Au1 Ge1 In1 (space group F-43m, cubic) was studied in PBEsol, where its mean atomic volume equals 21.8 Å³/atom.